Computed values

C16H11ITe (P1); HSE06+D3; unit cell volume: 361.9 Å³; number of formula units Z: 1
ZnCd4S2Te3 (Cm); DFT-r2SCAN; volume of the conventional unit cell (20 atoms): 595.5 Å³